Calculated properties

Crystal; Space group; System; Theory; Remark; Result; expt.
S5SbSc7; Cmcm; -; DFT-r2SCAN; -; "energy above hull 17 meV/atom; cohesive energy 5.32 eV/atom; states at Fermi level 0.64 per eV per atom; unenhanced Sommerfeld coefficient 19.8 mJ/(mol K²); density 4.00 g/cm³; formation energy with spin-orbit coupling -1.824 eV/atom"; -
Y6MnAs2; P-62m; (10-10) surface, 6.7 Å film; PBEsol+DMFT; -; electronic heat capacity coefficient γ 64.917 mJ/(mol K²); -
Se2Te6Ti5; C2/m; -; PBEsol+DMFT; -; electronic heat capacity coefficient γ 34.87 mJ/(mol K²); -
GaHf4S8; R-3m; -; DFT-r2SCAN; -; "energy above hull 57 meV/atom; cohesive energy 5.60 eV/atom; states at Fermi level 0.32 per eV per atom; unenhanced Sommerfeld coefficient 9.6 mJ/(mol K²); density 5.44 g/cm³; formation energy with spin-orbit coupling -1.606 eV/atom"; -
tetragonal chromium monoboride (CrB); -; -; DFT-r2SCAN; -; "energy above hull 0.0 meV/atom; cohesive energy 5.26 eV/atom; states at Fermi level 0.47 per eV per atom; unenhanced Sommerfeld coefficient 2.24 mJ/(mol K²); density 6.33 g/cm³"; density 6200 kg/m³ (tetragonal)
orthorhombic yttrium manganate (YMnO3); Pnma; -; r²SCAN+U; -; "isochoric heat capacity (50 K) 11.0 J/(mol K); isochoric heat capacity (100 K) 36.5 J/(mol K); isochoric heat capacity (200 K) 77.5 J/(mol K); isochoric heat capacity (298 K) 98.0 J/(mol K); isochoric heat capacity (600 K) 117.0 J/(mol K); isochoric heat capacity (1000 K) 121.5 J/(mol K)"; -
Mn4O8Zn; R-3m; -; r²SCAN+U; -; "isochoric heat capacity (50 K) 27 J/(mol K); isochoric heat capacity (100 K) 77 J/(mol K); isochoric heat capacity (200 K) 179 J/(mol K); isochoric heat capacity (298 K) 240 J/(mol K); isochoric heat capacity (600 K) 299 J/(mol K); isochoric heat capacity (1000 K) 315 J/(mol K)"; -
Cu2IrK2O6; R-3m; -; DFT-r2SCAN; -; "energy above hull 100 meV/atom; cohesive energy 4.08 eV/atom; states at Fermi level 0.39 per eV per atom; unenhanced Sommerfeld coefficient 10.2 mJ/(mol K²); density 5.25 g/cm³; formation energy with spin-orbit coupling -1.028 eV/atom"; -
dolomite-type B2O6SnSr; R-3; -; DFT-r2SCAN; -; "isochoric heat capacity (50 K) 26 J/(mol K); isochoric heat capacity (100 K) 68 J/(mol K); isochoric heat capacity (200 K) 124 J/(mol K); isochoric heat capacity (298 K) 159 J/(mol K); isochoric heat capacity (600 K) 212 J/(mol K); isochoric heat capacity (1000 K) 233 J/(mol K)"; -
tantalum monoarsenide (TaAs); I41md; -; PET-OMAD-S (machine-learned potential); -; "lowest optical phonon at the zone centre (negative if imaginary) 120.9 cm⁻¹; mean linear thermal expansion coefficient at 300 K 6.726 10⁻⁶/K; mean Grüneisen parameter at 300 K 1.581; heat capacity at constant pressure at 300 K 46.86 J/(mol K); entropy at 298.15 K 61.62 J/(mol K)"; -
PdPt2Y3; Cmmm; -; DFT-r2SCAN; -; "energy above hull 59 meV/atom; cohesive energy 5.80 eV/atom; states at Fermi level 0.53 per eV per atom; unenhanced Sommerfeld coefficient 7.56 mJ/(mol K²); density 9.97 g/cm³; formation energy with spin-orbit coupling -1.134 eV/atom"; -
Ni3Pt4Sb; I4/mmm; -; DFT-r2SCAN; -; "energy above hull 60 meV/atom; cohesive energy 5.05 eV/atom; states at Fermi level 0.90 per eV per atom; unenhanced Sommerfeld coefficient 16.88 mJ/(mol K²); density 15.73 g/cm³; formation energy with spin-orbit coupling -0.129 eV/atom"; -
vanadium(IV) telluride (VTe2); P-3m1; -; PBEsol+DMFT; -; electronic heat capacity coefficient γ 21.174 mJ/(mol K²); -
InMgNi; Pnma; -; DFT-r2SCAN; -; "energy above hull 31 meV/atom; cohesive energy 3.11 eV/atom; states at Fermi level 0.40 per eV per atom; unenhanced Sommerfeld coefficient 2.85 mJ/(mol K²); density 5.82 g/cm³"; -
Ca3Se4Sr; Pm-3m; -; DFT-PBEsol; -; "mean linear thermal expansion coefficient at 300 K 14.91 10⁻⁶/K; mean Grüneisen parameter at 300 K 1.497; heat capacity at constant pressure at 300 K 195.36 J/(mol K); entropy at 298.15 K 293.12 J/(mol K)"; -
Ni3Si4; R-3m; element: Ni; r²SCAN, harmonic; -; "ratio of the lowest phonon gap's upper edge to its lower (1 if there is no gap) by r2SCAN 1; zero-point energy by r2SCAN 48.2 meV per atom; vibrational entropy at 298 K by r2SCAN 163.8 J/(mol K); mean frequency of Ni's vibrations by r2SCAN 219 cm⁻¹; mean force constant of Ni by r2SCAN 198 N/m; root-mean-square displacement of Ni along one axis at 0 K by r2SCAN 0.0404 Å"; -
InPtZn2; P63/mmc; -; DFT-r2SCAN; -; "energy above hull 127 meV/atom; cohesive energy 3.09 eV/atom; states at Fermi level 0.23 per eV per atom; unenhanced Sommerfeld coefficient 2.16 mJ/(mol K²); density 10.49 g/cm³; formation energy with spin-orbit coupling -0.319 eV/atom"; -
a-Cu-Zr (42 at.% Zr, balance Cu); -; -; DFT-r2SCAN; a learned potential made the glass; "states at Fermi level 0.73 per eV per atom; bare Sommerfeld coefficient 2.0 ×10⁻⁴ k_B/K per atom"; -
AgCa4Pt3; R-3m; -; DFT-r2SCAN; -; "energy above hull 30 meV/atom; cohesive energy 4.33 eV/atom; states at Fermi level 0.22 per eV per atom; unenhanced Sommerfeld coefficient 4.16 mJ/(mol K²); density 8.17 g/cm³; formation energy with spin-orbit coupling -0.752 eV/atom"; -
BaIn2P2; R-3m; -; DFT-r2SCAN; -; "lowest optical phonon at the zone centre (negative if imaginary) 59.52 cm⁻¹; mean linear thermal expansion coefficient at 300 K 10.11 10⁻⁶/K; thermal expansion coefficient across the c axis at 300 K 9.301 10⁻⁶/K; thermal expansion coefficient along the c axis at 300 K 11.72 10⁻⁶/K; mean Grüneisen parameter at 300 K 1.162; heat capacity at constant pressure at 300 K 118.50 J/(mol K)"; -
B4Mn3W3; Amm2; -; DFT-r2SCAN; -; "energy above hull 13 meV/atom; cohesive energy 6.24 eV/atom; states at Fermi level 0.29 per eV per atom; unenhanced Sommerfeld coefficient 6.9 mJ/(mol K²); density 12.29 g/cm³; formation energy with spin-orbit coupling -0.390 eV/atom"; -
TaTiMn4B2; Amm2; +2.4% uniaxial strain along [100]; PBEsol+DMFT; -; electronic heat capacity coefficient γ 34.504 mJ/(mol K²); -
C4Ca2LaRu; C2/m; -; DFT-r2SCAN; -; "energy above hull 72 meV/atom; cohesive energy 5.83 eV/atom; states at Fermi level 0.34 per eV per atom; unenhanced Sommerfeld coefficient 6.48 mJ/(mol K²); density 4.53 g/cm³"; -
Ge4Hf4Ni; C2/m; -; DFT-r2SCAN; -; "energy above hull 43 meV/atom; cohesive energy 5.75 eV/atom; states at Fermi level 0.48 per eV per atom; unenhanced Sommerfeld coefficient 10.26 mJ/(mol K²); density 11.44 g/cm³; formation energy with spin-orbit coupling -0.686 eV/atom"; -